Computed values

Rh₂CoAl₄ (space group P4/mmm, tetragonal)
functional: r2SCAN-L
cell volume (Z = 1): 99.02 Å³
volume per atom: 14.14 Å³

TiPt₂Se₃Te₃ (space group P3m1, trigonal)
functional: r2SCAN+D3(BJ)
cell volume (9 atoms): 212.5 Å³

Ba2InRuO6 (space group P-3m1)
functional: DFT (r2SCAN)
cell volume (Z = 3): 431.7 Å³

TiGeO4 (space group Cmmm)
functional: r2SCAN+U
cell volume (Z = 2): 118.8 Å³

KBF₄ (space group I4₁/amd, tetragonal)
functional: r2SCAN+rVV10
cell volume (Z = 4): 346.1 Å³

NaLi₂AcP₂ (space group P3̄m1, trigonal)
functional: PBEsol+SOC
cell volume: 118.4 Å³
number of formula units Z: 1
volume per atom: 19.73 Å³

ScInN₂ (space group I4₁/amd, tetragonal)
functional: DFT-LDA
cell volume: 186.1 Å³
number of formula units Z: 4

BeHg3Te2S2 (space group Cmm2)
functional: DFT (r2SCAN)
cell volume (Z = 2): 433.9 Å³

Li₂AgIn (space group F4̄3m, cubic)
functional: DFT (PBEsol)
cell volume: 272.5 Å³
number of formula units Z: 4
volume per atom: 17.03 Å³

IrBr₂F₂ (space group Cmmm, orthorhombic)
functional: optB86b-vdW
cell volume: 179.8 Å³
number of formula units Z: 2

C16H26FeSe2Si2 (space group P-1)
functional: r2SCAN+rVV10
cell volume: 473.3 Å³
number of atoms in the cell: 47

YPtGe (space group Amm2, orthorhombic)
functional: DFT (r2SCAN)
cell volume (18 atoms): 375.1 Å³

BaSrNi2O6 (space group P-6m2)
functional: DFT (r2SCAN)
cell volume (10 atoms): 125.9 Å³
volume per atom: 12.59 Å³

CoP₂O₆ (space group P3̄1m, trigonal)
functional: DFT (r2SCAN)
remark: not the ground state
cell volume (9 atoms): 77.49 Å³

Nb₄Mo₂AlBi (space group Pmmm, orthorhombic)
functional: DFT (r2SCAN)
cell volume: 140.8 Å³
number of atoms in the cell: 8
volume per atom: 17.60 Å³

Ta₂AgPd₃ (space group Pm, monoclinic)
functional: DFT (PBEsol)
cell volume (Z = 1): 93.85 Å³
volume per atom: 15.64 Å³

Ti₄CO₅ (space group C2/m, monoclinic)
functional: DFT-LDA
cell volume: 206.3 Å³
number of atoms in the cell: 20

Sn₂SSe (space group R3̄m, rhombohedral)
functional: MACE-MPA-0 (machine-learned potential)
cell volume (hexagonal axes): 317.3 Å³
number of formula units Z: 3

Pt₂PdNi₃ (space group P3m1, trigonal)
functional: hybrid DFT (HSE06)
cell volume: 82.13 Å³
number of formula units Z: 1

AuAgGa₂ (space group Cmcm, orthorhombic)
functional: DFT (PBEsol)
cell volume: 271.0 Å³
number of formula units Z: 4

HfTiMoCu (space group Imm2, orthorhombic)
functional: PET-MAD-S 1.6 (machine-learned potential)
cell volume (8 atoms): 128.6 Å³

HgPNI₂ (space group Amm2, orthorhombic)
functional: rev-vdW-DF2
cell volume: 314.7 Å³
number of atoms in the cell: 10

GaAlBP₃ (space group C222₁, orthorhombic)
functional: PET-OMat-S (machine-learned potential)
cell volume: 415.9 Å³
number of formula units Z: 4

Pb2CdSnS4 (space group R-3m)
functional: HISS
cell volume (hexagonal axes, 24 atoms): 580.7 Å³
volume per atom: 24.20 Å³

ordered InAs₀.₂Sb₀.₈ (space group I4̄, tetragonal)
functional: DFT (r2SCAN)
cell volume (20 atoms): 676.3 Å³

ordered Zr₀.₅Ti₀.₅Si₂ (space group Pm, monoclinic)
functional: DFT (r2SCAN)
cell volume: 92.98 Å³
number of atoms in the cell: 6

TaAs (space group I4₁md, tetragonal)
functional: DFT-LDA
cell volume (8 atoms): 133.7 Å³

BaLiCuAs₂ (space group P4/nmm, tetragonal)
functional: DFT (r2SCAN)
cell volume (10 atoms): 209.1 Å³

Hg₂SiSe₄ (space group I4̄, tetragonal)
functional: r2SCAN+rVV10
cell volume (Z = 2): 361.6 Å³
volume per atom: 25.83 Å³

Sc₂HfAl₉ (space group P4/mmm, tetragonal)
functional: DFT (r2SCAN)
cell volume (Z = 1): 203.2 Å³

Ba₃Fe₂PdO₉ (space group P3̄m1, trigonal)
functional: r2SCAN+U
cell volume (Z = 1): 191.1 Å³

CoPd3Zn4 (space group I4/mmm)
functional: DFT (r2SCAN)
cell volume (Z = 2): 217.9 Å³